MgCo4Al8 [No. 139] by DFT-r2SCAN → volume 13.7 Å^3/atom
Hf3MoAs6 [No. 162] by r²SCAN+rVV10 → volume 22.3 Å^3/atom
CaAgRhH6 [F-43m], +1.5% uniaxial strain along [001] by DFT-PBEsol → lowest zone-center optical phonon frequency (negative if imaginary) -147.8 cm-1, relative permittivity εr (electronic contribution, averaged over directions) 5.932, zero-frequency electronic refractive index (directional average) 2.436, optical anisotropy Δn (ne − no) 0.009
Sc2Mn2O7 [Fd-3m] by DFT-HSE06 → computed max. energy gap near EF 2.950 eV, computed E_LUMO − E_HOMO 2.950 eV, maximum site-projected spin moment 2.786 Bohr magnetons
B2N2Se [No. 1] by diffusion Monte Carlo on cohesion (with LDA's fixed nodes) → cohesive energy E_coh from diffusion quantum Monte Carlo 5.94 eV atom⁻¹
R-3m SnSb2Te4(0001) on P-3m1 Rb2PtC2(10-10) by r²SCAN+rVV10 with HSE06 band edges → VBM of SnSb2Te4 relative to Rb2PtC2 -0.256 eV, CBM of SnSb2Te4 relative to Rb2PtC2 -1.53 eV
Sr3ScRhO6 [No. 167], at 600 K by DFT-r2SCAN → frequency ω at which the normalized cumulative κL of 100 nm grains reaches 50% 94 cm-1, frequency ω at which the normalized cumulative κL of 100 nm grains reaches 90% 290 cm-1
CaAu6Si2 [No. 123] by DFT-r2SCAN → bulk elastic modulus 118 GPa